Calculated properties

With rMS-RPBEl, we obtain for rhombohedral LiBrF6 [R-3m] a unit-cell volume (hexagonal axes) of 493.5 Å³ and a number of formula units Z of 3. Calculations on orthorhombic TaWSi [Cmcm] with LDA yield a unit-cell volume (Z = 4) of 184.0 Å³. Calculations on PbSn4Se5 [I4/mmm] with PET-OMat-S (machine-learned potential) yield a unit-cell volume of 565.4 Å³ and a number of formula units Z of 2. Calculations on orthorhombic HfBiCuS4 [Imma] with r²SCAN yield a unit-cell volume (28 atoms) of 619.9 Å³ and a volume per atom of 22.14 Å³. Calculations on TaSi2 [Cccm] with r²SCAN yield a unit-cell volume (24 atoms) of 346.3 Å³. With r²SCAN, we obtain for monoclinic Ba2SiGeSe6 [C2] a unit-cell volume of 594.0 Å³, a number of formula units Z of 2 and a volume per atom of 29.70 Å³. Calculations on Na6CoO4 [P42/nmc] with PBE+U yield a unit-cell volume of 307.1 Å³ and a number of formula units Z of 2. Calculations on orthorhombic IrBaS2 [Cmcm] with GGA-PBEsol yield a unit-cell volume (Z = 4) of 381.4 Å³.